Simulation summary

Q: What does EAM (force field) give for W [Im-3m]?
A: The cell volume V (2 atoms) is 31.70 Å³.

Q: What does LDA give for Ge₂N₂O [Imm2]?
A: The cell volume V is 136.0 Å³ and the number of atoms in the cell is 10.

Task: estimate the PBEsol result for Ta₃WNi₂N [Fd3̄m].
Answer: cell volume V (112 atoms) 1480 Å³

Q: What does r²SCAN give for Tm3GaO6 [Cmc21]?
A: The cell volume V is 501.6 Å³ and the number of formula units Z is 4.

Q: What does r²SCAN give for Nb₃Fe₈Pt [P3m1]?
A: The cell volume V is 160.8 Å³ and the number of formula units Z is 1.

Q: What does PET-OMat-S (machine-learned potential) give for Ga4N [Pm-3m]?
A: The cell volume V is 84.28 Å³, the number of formula units Z is 1 and the volume per atom is 16.86 Å³.

Task: estimate the PET-OMat-S (machine-learned potential) result for La6P2SbAs3 [Cm].
Answer: cell volume V 716.6 Å³ and number of atoms in the cell 24

Task: estimate the OFR2 result for Sc₂Pb [P4/nmm].
Answer: cell volume V 143.5 Å³, number of atoms in the cell 6 and volume per atom 23.91 Å³

Task: estimate the r²SCAN result for Rh2InGa2 [P4/mbm].
Answer: cell volume V 156.6 Å³, number of formula units Z 2 and volume per atom 15.66 Å³

Q: What does PET-MAD-S 1.6 (machine-learned potential) give for CsInSeTe [Pmm2]?
A: The cell volume V is 172.2 Å³, the number of atoms in the cell is 4 and the volume per atom is 43.05 Å³.

Task: estimate the r²SCAN+rVV10 result for Ti₄Cd₂AlC₂Bi [P3̄m1].
Answer: cell volume V (Z = 2) 330.0 Å³

Task: estimate the PBE result for SrCd [Pm3̄m].
Answer: cell volume V 67.19 Å³ and number of atoms in the cell 2

Task: estimate the r²SCAN+U result for Cs2NiO3 [Cmcm].
Answer: cell volume V (Z = 4) 501.8 Å³ and volume per atom 20.91 Å³

Q: What does PBE give for WGa₂Ge [P4₂/mnm]?
A: The cell volume V (16 atoms) is 316.6 Å³ and the volume per atom is 19.79 Å³.

Q: What does r²SCAN give for HfPtAl [P6̄2c]?
A: The cell volume V is 312.7 Å³, the number of atoms in the cell is 18 and the volume per atom is 17.37 Å³.

Q: What does rigid-ion Morse (force field) give for GeSn₃O₈ [Immm]?
A: The cell volume V is 271.4 Å³ and the number of formula units Z is 2.

Q: What does PBEsol give for Rb₂LiMnH₆ [P3̄m1]?
A: The cell volume V (10 atoms) is 143.6 Å³.

Task: estimate the r²SCAN+U result for Li₂Ba₅W₂TeO₁₅ [P6₃mc].
Answer: cell volume V (Z = 2) 690.0 Å³ and volume per atom 13.80 Å³

Task: estimate the PET-MAD-S 1.6 (machine-learned potential) result for W2RhAg [P4/mmm].
Answer: cell volume V (4 atoms) 61.24 Å³

Task: estimate the PBEsol result for ScHf₂Zr₃N₆ [C2/m].
Answer: cell volume V (24 atoms) 276.9 Å³

Q: What does r²SCAN+rVV10 give for TlAlSi2S6 [P1]?
A: The cell volume V is 223.7 Å³ and the number of atoms in the cell is 10.

Q: What does PBE give for simple cubic bismuth?
A: The cell volume V (1 atom) is 35.14 Å³.

Task: estimate the HSE06 result for MgZnGa [P63/mmc].
Answer: cell volume V 108.1 Å³ and number of atoms in the cell 6

Task: estimate the r²SCAN result for Rb2MgZn2Si2H12 [R-3m].
Answer: cell volume V (hexagonal axes) 951.3 Å³ and number of atoms in the cell 57